compound & space group & functional & cell volume (24 atoms) [Å³] \\
\hline
monoclinic ordered MoS$_{1.5}$Se$_{0.5}$ & C2/m & PBE+D3(BJ) & 428.7 \\